DFT results

## Rb$_{2}$Na$_{4}$Ba$_{6}$Sr$_{3}$Te$_{12}$ in P$\bar{3}$m1, no. 164
vdW-DF-cx results
unit-cell volume (27 atoms): 1052 Å³

## AcBi$_{3}$S$_{6}$ in P2$_{1}$/m, no. 11
r2SCAN+rVV10 results
unit-cell volume: 532.0 Å³
number of atoms in the cell: 20
volume per atom: 26.60 Å³

## AuGaS$_{2}$ in P4$_{2}$/m, no. 84
HSE results
unit-cell volume: 252.8 Å³
number of formula units Z: 2
volume per atom: 31.60 Å³

## U$_{6}$CN$_{5}$ in C2/m, no. 12
r²SCAN results
unit-cell volume (Z = 2): 359.5 Å³

## Ba4In8AsP7 in P3m1
r2SCAN+rVV10 results
unit-cell volume: 559.6 Å³
number of formula units Z: 1

## wurtzite-derived Mg$_{2}$SbN$_{3}$ in Cmc2$_{1}$, no. 36
r²SCAN results
unit-cell volume: 324.0 Å³
number of formula units Z: 4

## SnSSe in Cm, no. 8
PBE+D3(BJ) results
unit-cell volume (Z = 6): 434.2 Å³

## LaRh2Pt3 in Cmmm
HSE results
unit-cell volume: 215.2 Å³
number of atoms in the cell: 12
volume per atom: 17.93 Å³

## ordered Rb$_{0.5}$Na$_{0.5}$MgP in P4mm, no. 99
GGA-PBEsol results
unit-cell volume (6 atoms): 146.8 Å³
volume per atom: 24.46 Å³

## silicon diselenide in Pa$\bar{3}$, no. 205
GGA-PBEsol results
unit-cell volume: 229.1 Å³
number of formula units Z: 4

## NaCu2 in Fd-3m
vdW-DF3-opt1 results
unit-cell volume: 356.8 Å³
number of atoms in the cell: 24
volume per atom: 14.87 Å³

## As$_{4}$SO$_{7}$ in P$\bar{1}$, no. 2
MACE-MPA-0+D3(BJ) (machine-learned potential) results
unit-cell volume (Z = 2): 412.6 Å³

## zinc-blende GaAs in F-43m
PBEsol+D3 results
unit-cell volume (8 atoms): 181.1 Å³
volume per atom: 22.64 Å³

## ScZr$_{4}$In$_{5}$ in P4/mmm, no. 123
r2SCAN+D3(BJ) results
unit-cell volume: 215.8 Å³
number of formula units Z: 1

## MnRu$_{2}$Al in I4/mmm, no. 139
GGA-PBEsol results
unit-cell volume (8 atoms): 102.8 Å³
volume per atom: 12.84 Å³

## Sc$_{3}$MgAl in Cmcm, no. 63
r²SCAN results
unit-cell volume: 436.0 Å³
number of atoms in the cell: 20
volume per atom: 21.80 Å³

## 2H-tin disulfide in P$\bar{3}$m1, no. 164
PET-OMat-S+D3(BJ) (machine-learned potential) results
unit-cell volume (Z = 1): 67.81 Å³
volume per atom: 22.60 Å³

## TlBaPO$_{4}$ in Pnma, no. 62
HSEsol results
unit-cell volume: 440.2 Å³
number of atoms in the cell: 28

## CaPd4Ge2 in P42/mnm
r²SCAN results
unit-cell volume (Z = 2): 240.5 Å³

## Mg$_{4}$SnSe$_{3}$Te$_{2}$ in Cm, no. 8
GGA-PBEsol results
unit-cell volume (20 atoms): 473.1 Å³
volume per atom: 23.66 Å³

## SnC$_{3}$Si$_{8}$ in Cm, no. 8
PET-OMAD-S (machine-learned potential) results
unit-cell volume: 370.2 Å³
number of atoms in the cell: 24
volume per atom: 15.42 Å³

## K2BaI4 in I-42d
r2SCAN+rVV10 results
unit-cell volume: 1148 Å³
number of atoms in the cell: 28

## Al$_{3}$GaSb$_{4}$ in P$\bar{4}$3m, no. 215
PET-OMAD-S (machine-learned potential) results
unit-cell volume: 232.0 Å³
number of formula units Z: 1

## CdC$_{2}$S$_{2}$O$_{6}$F$_{6}$ in R$\bar{3}$, no. 148
HSE06+D3 results
unit-cell volume (hexagonal axes): 729.8 Å³
number of atoms in the cell: 51